DFT results

HfN4Zn4 (C2/m) by PET-OMat, harmonic, at constant volume, on a structure that the potential relaxed and DFT didn't => harmonic heat capacity at 298 K by a learned potential 183.6 J/(mol K)
Pd3Pt4Zn2 (C2/m) by DFT (r2SCAN) => energy above hull 49 meV/atom, cohesive energy 4.51 eV/atom, states at Fermi level 0.79 per eV per atom, unenhanced Sommerfeld coefficient 16.74 mJ/(mol K²), density 15.38 g/cm³, formation energy with spin-orbit coupling -0.287 eV/atom
Mo2O3 (R-3c) by harmonic phonons in HSE06 (with PBEsol+U's Born charges) => vibrational entropy at 298 K by HSE06 86.0 J/(mol K), harmonic heat capacity at 298 K by HSE06 92.5 J/(mol K), ratio of the lowest phonon gap's upper edge to its lower (1 if there is no gap) by HSE06 1.16, highest phonon at Γ without the LO shift by HSE06 742 cm⁻¹, most imaginary phonon (negative, or 0 if there is none) by HSE06 0 cm⁻¹, lowest optical phonon at Γ (negative if imaginary) by HSE06 147 cm⁻¹
Ba4YNb3O12 (Im-3m) by DFT (r2SCAN) => energy above hull 29 meV/atom, cohesive energy 6.51 eV/atom, states at Fermi level 0.29 per eV per atom, unenhanced Sommerfeld coefficient 13.8 mJ/(mol K²), density 6.35 g/cm³
Ba3Ca2Mg3 (Immm) by DFT (r2SCAN) => energy above hull 44 meV/atom, cohesive energy 1.96 eV/atom, states at Fermi level 0.76 per eV per atom, unenhanced Sommerfeld coefficient 14.40 mJ/(mol K²), density 2.75 g/cm³
Rb3S6Y2Zr (C2/m) by r2SCAN+rVV10 => energy above hull 39 meV/atom, cohesive energy 4.98 eV/atom, states at Fermi level 0.39 per eV per atom, unenhanced Sommerfeld coefficient 10.9 mJ/(mol K²), density 3.87 g/cm³
Mg4Pd2PtAu (R-3m) by DFT (r2SCAN) => energy above hull 9 meV/atom, cohesive energy 3.76 eV/atom, states at Fermi level 0.31 per eV per atom, unenhanced Sommerfeld coefficient 5.84 mJ/(mol K²), density 9.07 g/cm³, formation energy with spin-orbit coupling -0.728 eV/atom
K2O8PdS2 (P-1) by DFT (r2SCAN) => vibrational entropy (50 K) 36 J/(mol K), vibrational entropy (100 K) 99 J/(mol K), vibrational entropy (200 K) 203 J/(mol K), vibrational entropy (298 K) 283 J/(mol K), vibrational entropy (600 K) 462 J/(mol K), vibrational entropy (1000 K) 614 J/(mol K)
MoN2Ti (Pmmn) by DFT (r2SCAN) => energy above hull 51 meV/atom, cohesive energy 6.17 eV/atom, states at Fermi level 0.17 per eV per atom, unenhanced Sommerfeld coefficient 1.60 mJ/(mol K²), density 7.39 g/cm³
BaS3 (Cmcm) by DFT-PBEsol => lowest optical phonon at the zone centre (negative if imaginary) 59.63 cm⁻¹, mean linear thermal expansion coefficient at 300 K 22.61 10⁻⁶/K, mean Grüneisen parameter at 300 K 1.184, heat capacity at constant pressure at 300 K 93.28 J/(mol K), entropy at 298.15 K 142.12 J/(mol K)
AgCa2Zn16 (R3m) by DFT (r2SCAN) => energy above hull 14 meV/atom, cohesive energy 1.81 eV/atom, states at Fermi level 0.29 per eV per atom, unenhanced Sommerfeld coefficient 12.9 mJ/(mol K²), density 6.76 g/cm³
Ti3Cu (P4/mmm) by DFT-PBEsol => lowest optical phonon at the zone centre (negative if imaginary) 142.1 cm⁻¹, mean linear thermal expansion coefficient at 300 K 9.777 10⁻⁶/K, mean Grüneisen parameter at 300 K 1.438, heat capacity at constant pressure at 300 K 96.88 J/(mol K), entropy at 298.15 K 125.40 J/(mol K)
MgPdSc (I4mm) by DFT (r2SCAN) => energy above hull 49 meV/atom, cohesive energy 3.85 eV/atom, states at Fermi level 0.35 per eV per atom, unenhanced Sommerfeld coefficient 2.43 mJ/(mol K²), density 5.12 g/cm³
Y11In6Si4 (I4/mmm) by DFT (r2SCAN) => energy above hull 0.0 meV/atom, cohesive energy 4.48 eV/atom, states at Fermi level 0.44 per eV per atom, unenhanced Sommerfeld coefficient 21.6 mJ/(mol K²), density 5.52 g/cm³
CoGa2Mg (P2_1/c) by DFT (r2SCAN) => energy above hull 0.0 meV/atom, cohesive energy 3.25 eV/atom, states at Fermi level 0.14 per eV per atom, unenhanced Sommerfeld coefficient 1.28 mJ/(mol K²), density 6.22 g/cm³
Ni5Os4 (I4/mmm) by PBEsol+DMFT => electronic heat capacity coefficient γ 25.218 mJ/(mol K²)
Au2Sn2Zn (P2_1/m) by DFT (r2SCAN) => energy above hull 80 meV/atom, cohesive energy 3.04 eV/atom, states at Fermi level 0.34 per eV per atom, unenhanced Sommerfeld coefficient 4.05 mJ/(mol K²), density 11 g/cm³, formation energy with spin-orbit coupling -0.074 eV/atom
amorphous Ta78Si22 oxide by r2SCAN+rVV10 (remark: a learned potential made the glass) => vibrational entropy at 300 K 2.31 k_B per atom, zero-point energy 78.2 meV/atom
HfVC (Fmmm) by PBEsol+DMFT => electronic heat capacity coefficient γ 5.505 mJ/(mol K²)
Mn2SiW (Fm-3m), (110) facet, film thickness 10.1 Å by PBEsol+DMFT => electronic heat capacity coefficient γ 17.620 mJ/(mol K²)
AsCu3S2Se2 (C2) by DFT (r2SCAN) => isochoric heat capacity (50 K) 64.0 J/(mol K), isochoric heat capacity (100 K) 125.6 J/(mol K), isochoric heat capacity (200 K) 173.6 J/(mol K), isochoric heat capacity (298 K) 186.4 J/(mol K), isochoric heat capacity (600 K) 196.0 J/(mol K), isochoric heat capacity (1000 K) 198.4 J/(mol K)
CaLa3Mg4 (Pmmm) by DFT (r2SCAN) => energy above hull 12 meV/atom, cohesive energy 2.70 eV/atom, states at Fermi level 0.86 per eV per atom, unenhanced Sommerfeld coefficient 16.32 mJ/(mol K²), density 3.64 g/cm³
CaHI (P4/nmm) by r2SCAN+rVV10 => isochoric heat capacity (50 K) 22.8 J/(mol K), isochoric heat capacity (100 K) 38.1 J/(mol K), isochoric heat capacity (200 K) 48.0 J/(mol K), isochoric heat capacity (298 K) 54.6 J/(mol K), isochoric heat capacity (600 K) 66.6 J/(mol K), isochoric heat capacity (1000 K) 71.4 J/(mol K)
Ir2MgMo (P4/mmm) by DFT-PBEsol => lowest optical phonon at the zone centre (negative if imaginary) 109.8 cm⁻¹, mean linear thermal expansion coefficient at 300 K 8.554 10⁻⁶/K, mean Grüneisen parameter at 300 K 2.006, heat capacity at constant pressure at 300 K 95.56 J/(mol K), entropy at 298.15 K 125.64 J/(mol K)
SiTbTi (P4/nmm) by r2SCAN+DMFT at 600 K with a fixed double counting (remark: 4f levels left out) => magnetic ions' share of the states at the poorer edge of the gap by DMFT, taken as 0 if there is no gap or a wide band sets it 0.00 %, electronic heat capacity coefficient by DMFT 10.29 mJ/(mol K²)
As2NiV (Pnma) by DFT (r2SCAN) => energy above hull 68 meV/atom, cohesive energy 4.18 eV/atom, states at Fermi level 0.41 per eV per atom, unenhanced Sommerfeld coefficient 3.88 mJ/(mol K²), density 7.65 g/cm³
B2Mn4TaTi (Amm2), ε = +2.4% along [100], all other strain components zero by PBEsol+DMFT => electronic heat capacity coefficient γ 35.232 mJ/(mol K²)
Pa3RbS6 (P2_1/m) by r2SCAN+rVV10 => energy above hull 66 meV/atom, cohesive energy 5.82 eV/atom, states at Fermi level 0.57 per eV per atom, unenhanced Sommerfeld coefficient 13.5 mJ/(mol K²), density 6.26 g/cm³, formation energy with spin-orbit coupling -1.832 eV/atom
GeLa6S3Se2 (C2/m) by r2SCAN+rVV10 => energy above hull 17 meV/atom, cohesive energy 5.85 eV/atom, states at Fermi level 0.39 per eV per atom, unenhanced Sommerfeld coefficient 10.9 mJ/(mol K²), density 5.92 g/cm³
Cu2S2SeTl (Cc) by DFT (r2SCAN) => energy above hull 19 meV/atom, cohesive energy 3.35 eV/atom, states at Fermi level 0.47 per eV per atom, unenhanced Sommerfeld coefficient 6.66 mJ/(mol K²), density 6.13 g/cm³, formation energy with spin-orbit coupling -0.297 eV/atom
Ba3Ni2O6 (I4/mmm) by PBEsol+DMFT => electronic heat capacity coefficient γ 63.27 mJ/(mol K²)
BaCuScSe3 (Cmcm) by DFT (r2SCAN) => vibrational entropy (50 K) 30.6 J/(mol K), vibrational entropy (100 K) 89.4 J/(mol K), vibrational entropy (200 K) 176.4 J/(mol K), vibrational entropy (298 K) 232.8 J/(mol K), vibrational entropy (600 K) 335.4 J/(mol K), vibrational entropy (1000 K) 411.0 J/(mol K)